Simulation summary

rhombohedral PdNi2Sn4 in R-3m, no. 166; HSE12; volume of the unit cell (hexagonal axes) 394.8 Å³; number of atoms in the cell 21
monoclinic InB3N4 in Cm, no. 8; DFT (PBEsol); volume of the unit cell 163.4 Å³; number of atoms in the cell 16
tetragonal Rb2AgCaF6 in P4/mmm, no. 123; DFT (r2SCAN); volume of the unit cell 171.5 Å³; number of atoms in the cell 10; volume per atom 17.15 Å³
BeAg2SnTe4 in I-42m; PET-OMAD-S (machine-learned potential); volume of the unit cell 471.3 Å³; number of atoms in the cell 16; volume per atom 29.45 Å³
tetragonal Zr4ON in I41md, no. 109; DFT (r2SCAN); volume of the unit cell (Z = 4) 385.4 Å³; volume per atom 16.06 Å³
monoclinic KFeInF6 in C2/c, no. 15; r²SCAN+U; volume of the unit cell (36 atoms) 603.0 Å³
cubic K3OCl in Pm-3m, no. 221; DFT (r2SCAN); volume of the unit cell (Z = 1) 135.7 Å³
monoclinic ordered CdSe0.4Te0.6 in Cm, no. 8; DFT (r2SCAN); volume of the unit cell 651.5 Å³; number of atoms in the cell 20
tetragonal Ni3O4 in I4/mmm, no. 139; r²SCAN+U; volume of the unit cell 132.6 Å³; number of atoms in the cell 14
SnSiC2 in R3m; DFT (LDA); volume of the unit cell (hexagonal axes) 155.6 Å³; number of formula units Z 3
monoclinic Mn5NiGa3 in C2/m, no. 12; DFT (PBE); volume of the unit cell 464.8 Å³; number of formula units Z 4
rhombohedral PtCoOSe in R3m, no. 160; DFT (PBE); volume of the unit cell (hexagonal axes) 171.4 Å³; number of formula units Z 3; volume per atom 14.28 Å³
GdRhGa in C2/m; PET-OMat-S (machine-learned potential); volume of the unit cell 249.3 Å³; number of formula units Z 4
SnO2 in P42/nmc; DFT (LDA); volume of the unit cell (Z = 2) 66.58 Å³
orthorhombic Ta3OsRu2Fe3Zn3 in Imm2, no. 44; hybrid DFT (HSE06) (remark: doubtful); volume of the unit cell 347.1 Å³; number of formula units Z 2; volume per atom 14.46 Å³
monoclinic ordered In0.5Ga0.5P0.75As0.25 in Pm, no. 6; GFN1-xTB (tight binding); volume of the unit cell (8 atoms) 194.0 Å³